Computed values

Sb2TeSe2 (R3m, No. 160), N substitutional on Se, 3a position (0, 0, 0.83), optimal growth conditions for forming this defect by r²SCAN+rVV10 with HSE06 band edges → formation energy at the VBM for charge state 0 2.77 eV, formation energy at the VBM for charge state -1 2.77 eV
ordered In0.75Al0.25N (Cm, No. 8), Fe substitutional on In, Wyckoff 2a, (x, y, z) = (0, 0, 0), μi fixed by the compound's decomposition products by r²SCAN with HSE06 band edges → formation energy at the VBM for charge state +1 -0.26 eV, formation energy at the VBM for charge state 0 0.39 eV
NbO2 (niobium(IV) oxide) (I41/a, No. 88), missing O atom, 16f position, fractional coordinates 0.11, 0.39, 0.49, synthesis conditions most favouring the defect by r²SCAN with HSE06 band edges (remark: further charges may be stable) → formation energy at the VBM for charge state 0 2.17 eV, formation energy at the VBM for charge state -2 5.24 eV
alpha-zirconium tungstate, Er substitutional on Zr, at the allowed chemical potentials that minimize its formation energy by r²SCAN with HSE06 band edges → formation energy at the VBM for charge state 0 1.79 eV, formation energy at the VBM for charge state -1 3.27 eV
ordered AgSn0.5Ge0.5S2 (Pmn21, No. 31), N substitutional on S, 2a position (0, 0.66, 0.61), optimal growth conditions for forming this defect by r²SCAN with HSE06 band edges → formation energy at the VBM for charge state +2 3.55 eV, formation energy at the VBM for charge state +1 3.22 eV, formation energy at the VBM for charge state 0 2.99 eV, formation energy at the VBM for charge state -1 3.34 eV
ordered Sb2Se1.5S1.5 (Pmc21, No. 26), F substitutional on S, Wyckoff site 2b, x = 0.5, y = 0.45, z = 0.27, growth conditions minimizing the defect formation energy by r²SCAN+rVV10 with HSE06 band edges → formation energy at the VBM for charge state +1 -0.47 eV, formation energy at the VBM for charge state -1 2.03 eV
Al2K3As3 (P21/m, No. 11), missing Al atom, at the allowed chemical potentials that minimize its formation energy by r²SCAN+rVV10 with HSE06 band edges (remark: further charges may be stable) → formation energy at the VBM for charge state +1 1.26 eV, formation energy at the VBM for charge state -1 2.50 eV, formation energy at the VBM for charge state -2 3.56 eV, formation energy at the VBM for charge state -3 5.10 eV
Al7YN8 (Cm, No. 8), Zr substitutional on Y, at the allowed chemical potentials that minimize its formation energy by r²SCAN with HSE06 band edges (remark: further charges may be stable) → formation energy at the VBM for charge state +1 -3.19 eV, formation energy at the VBM for charge state 0 0.87 eV, formation energy at the VBM for charge state -1 6.15 eV
ordered CdSe0.5S0.5 (P3m1, No. 156), Cr substitutional on Cd, Wyckoff 1b, x = 1/3, y = 2/3, z = 0.48, at the chemical potential limit most favourable to the defect by r²SCAN+rVV10 with HSE06 band edges → formation energy at the VBM for charge state +2 0.13 eV, formation energy at the VBM for charge state +1 0.21 eV, formation energy at the VBM for charge state 0 1.13 eV, formation energy at the VBM for charge state -1 3.19 eV
NaY(PO4)F (C2/m), Na on Y's site, in the growth that favours it most by r²SCAN with HSE06 band edges (remark: further charges may be stable) → formation energy at the VBM for charge state -1 4.47 eV, formation energy at the VBM for charge state -2 6.91 eV
scheelite-type LuVO4 (I41/a), Cr on Lu's site, in the growth that favours it most by r²SCAN with HSE06 band edges → formation energy at the VBM for charge state -3 12.78 eV
Na3SbO3 (I-43m), Sb on Na's site, in the growth that favours it most by r²SCAN with HSE06 band edges → formation energy at the VBM for charge state +3 -0.57 eV, formation energy at the VBM for charge state +2 -0.89 eV, formation energy at the VBM for charge state +1 0.24 eV, formation energy at the VBM for charge state 0 2.28 eV, formation energy at the VBM for charge state -1 5.42 eV